Computed values

compound, space group, method, result, experimental value
Zr₂CH, "P3m1, No. 156", r2SCAN, density 6.14 g cm⁻³; cohesive energy (E_coh) 6.15 eV per atom; Fermi-level density of states 0.45 per eV per atom, -
ordered YOBr₀.₅Cl₀.₅, "Pmma, No. 51", PBE, density 4.06 g cm⁻³; energy relative to the most stable decomposition products 26 meV per atom; cohesive energy (E_coh) 5.91 eV per atom, -
LaCo2Ge2, I4/mmm, r2SCAN, density 7.69 g cm⁻³; energy relative to the most stable decomposition products -19 meV per atom; cohesive energy (E_coh) 4.76 eV per atom; Fermi-level density of states 0.61 per eV per atom, -
La3Lu5O12, Pm, PBE, density 8.46 g cm⁻³; energy relative to the most stable decomposition products 47 meV per atom; cohesive energy (E_coh) 6.99 eV per atom, -
potassium tetrachloroplatinate (K₂PtCl₄), "P4/mmm, No. 123", PBE, density 3.18 g cm⁻³; energy relative to the most stable decomposition products -7 meV per atom; cohesive energy (E_coh) 3.24 eV per atom, density 3.38 g/cm³
CaHf(NH2)6, P-1, r²SCAN+rVV10, density 2.56 g cm⁻³; energy relative to the most stable decomposition products 42 meV per atom; cohesive energy (E_coh) 3.92 eV per atom, -
LiCo₂AuO₄, "P3̄m1, No. 164", r²SCAN+U, density 8.46 g cm⁻³; energy relative to the most stable decomposition products 5 meV per atom, -
Hf₂SeBr₅, "Amm2, No. 38", r²SCAN+rVV10, density 5.72 g cm⁻³; energy relative to the most stable decomposition products 55 meV per atom; cohesive energy (E_coh) 4.43 eV per atom; Fermi-level density of states 0.13 per eV per atom, -
GdBiFe₂O₆, "Pmc2₁, No. 26", r²SCAN+U, density 8.08 g cm⁻³; energy relative to the most stable decomposition products 16 meV per atom, -
Ba3WO6, R-3c, r2SCAN, density 6.39 g cm⁻³; energy relative to the most stable decomposition products 44 meV per atom; cohesive energy (E_coh) 6.01 eV per atom, -
Cs₂PbGeBr₆, "P2₁/m, No. 11", r²SCAN+rVV10, density 4.59 g cm⁻³; cohesive energy (E_coh) 3.09 eV per atom, -
KIr₂Ge₂, "P4/mmm, No. 123", r2SCAN, density 9.33 g cm⁻³; cohesive energy (E_coh) 4.92 eV per atom; Fermi-level density of states 0.239 per eV per atom, -
RuIrGaGe₂, "P4̄c2, No. 116", r2SCAN, density 10.98 g cm⁻³; energy relative to the most stable decomposition products 24 meV per atom; cohesive energy (E_coh) 5.17 eV per atom, -
lanthanum gallate (LaGaO₃), "Pm3̄m, No. 221", PBEsol, density 7.374 g cm⁻³; mean nearest-neighbour distance 2.093 Å; lattice parameter a 3.866 Å; mean interatomic distance between gallium and its 6 nearest neighbouring atoms 1.933 Å, "LaGaO3 (perovskite, Pnma): density 7.208 g/cm³ (from unit-cell volume)"
Cs3Bi2Br9, Cm, r²SCAN+rVV10, density 4.84 g cm⁻³; energy relative to the most stable decomposition products 29 meV per atom; cohesive energy (E_coh) 2.88 eV per atom, Cs3Bi2Br9 (P-3m1): density 4.65 g/cm³
copper(II) chloride (CuCl₂), "Pnnm, No. 58", r²SCAN+rVV10, density 3.54 g cm⁻³; energy relative to the most stable decomposition products 7 meV per atom; cohesive energy (E_coh) 3.05 eV per atom, "CuCl2 (C2/m): cohesive energy 192.4 kcal/mol (298 K); CuCl2 (tolbachite, C2/m): density 3.4 g/cm³"
silver tetrafluoroaurate (AgAuF₄), "I4/mcm, No. 140", r²SCAN+rVV10, density 7.36 g cm⁻³; energy relative to the most stable decomposition products -80 meV per atom; cohesive energy (E_coh) 3.05 eV per atom, -
CsSn₂I₅, "I4/mcm, No. 140", r²SCAN+rVV10, density 5.15 g cm⁻³; energy relative to the most stable decomposition products 6 meV per atom; cohesive energy (E_coh) 2.73 eV per atom, -
NaZnGa, "Imma, No. 74", r2SCAN, density 4.67 g cm⁻³; cohesive energy (E_coh) 1.89 eV per atom; Fermi-level density of states 0.30 per eV per atom, -
Zr₂F₇, "P2₁/m, No. 11", PBE, density 3.88 g cm⁻³; energy relative to the most stable decomposition products 43 meV per atom; cohesive energy (E_coh) 5.83 eV per atom, -
stannane (SnH₄), "C2/c, No. 15", r2SCAN, density 2.48 g cm⁻³; energy relative to the most stable decomposition products 254 meV per atom; cohesive energy (E_coh) 2.26 eV per atom, -
Gd₄O₃N₂, "Cm, No. 8", PBE, density 7.86 g cm⁻³; energy relative to the most stable decomposition products 68 meV per atom; cohesive energy (E_coh) 6.40 eV per atom, -
SmVO3, Pnma, PBE, density 7.09 g cm⁻³; energy relative to the most stable decomposition products 4 meV per atom; Fermi-level density of states 0.35 per eV per atom, "density 7.03 g/cm³ (perovskite, from unit-cell volume)"
Zr2CP, P63/mmc, r2SCAN, density 5.91 g cm⁻³; energy relative to the most stable decomposition products 37 meV per atom; Fermi-level density of states 0.42 per eV per atom, -